First-principles data

We ran r2SCAN meta-GGA on TiTc4Al [Cmmm, no. 65] and found that its Re ε_r at 633 nm wavelength is 22 and its imaginary permittivity ε″ at 633 nm is 38.

We ran r2SCAN meta-GGA on Mg3GaAl [Immm, no. 71] and found that its Re ε_r at 633 nm wavelength is -24 and its imaginary permittivity ε″ at 633 nm is 33.

When NbPd5Zn4 [P4/mmm, no. 123] is calculated with r2SCAN meta-GGA, the Re ε_r at 633 nm wavelength is -9.5 and the imaginary permittivity ε″ at 633 nm is 15.

When BaSrNi3 [P3m1] is calculated with r2SCAN+rVV10, the Re ε_r at 633 nm wavelength is -2.2 and the imaginary permittivity ε″ at 633 nm is 10.

When Hf4N5 [I4/m, no. 87] is calculated with r2SCAN meta-GGA, the Re ε_r at 633 nm wavelength is 4.2 and the imaginary permittivity ε″ at 633 nm is 1.6.

When ZrPt5Si [P4/mmm, no. 123] is calculated with r2SCAN meta-GGA, the Re ε_r at 633 nm wavelength is 12 and the imaginary permittivity ε″ at 633 nm is 37.

We ran r2SCAN meta-GGA on BaNiRuAs2 [I-4m2, no. 119] and found that its Re ε_r at 633 nm wavelength is -0.52 and its imaginary permittivity ε″ at 633 nm is 11.

We ran r2SCAN meta-GGA on NdCoAl4 [Pmma, no. 51] and found that its Re ε_r at 633 nm wavelength is 1.8 and its imaginary permittivity ε″ at 633 nm is 24.

When MoRhIr4 [Cmmm, no. 65] is calculated with r2SCAN meta-GGA, the Re ε_r at 633 nm wavelength is -17 and the imaginary permittivity ε″ at 633 nm is 47.

When Ba2PdZn6Al [R-3m, no. 166] is calculated with r2SCAN meta-GGA, the Re ε_r at 633 nm wavelength is -6.8 and the imaginary permittivity ε″ at 633 nm is 17.

We ran r2SCAN meta-GGA on CaYCu [I4mm, no. 107] and found that its Re ε_r at 633 nm wavelength is -7.3 and its imaginary permittivity ε″ at 633 nm is 12.

We ran r2SCAN meta-GGA on CaPdAl3 [I4mm, no. 107] and found that its Re ε_r at 633 nm wavelength is -13 and its imaginary permittivity ε″ at 633 nm is 16.

When La2Mg4RhPt [Amm2, no. 38] is calculated with r2SCAN meta-GGA, the Re ε_r at 633 nm wavelength is -0.10 and the imaginary permittivity ε″ at 633 nm is 21.

When Zr6TaZn5 [Immm, no. 71] is calculated with r2SCAN meta-GGA, the Re ε_r at 633 nm wavelength is 5.8 and the imaginary permittivity ε″ at 633 nm is 24.

We ran r2SCAN meta-GGA on CaNiPd [Imma, no. 74] and found that its Re ε_r at 633 nm wavelength is -6.5 and its imaginary permittivity ε″ at 633 nm is 17.

We ran r2SCAN meta-GGA on ordered CuSn0.5Ge0.5As2 [I-4, no. 82] and found that its Re ε_r at 633 nm wavelength is 2.8 and its imaginary permittivity ε″ at 633 nm is 7.0.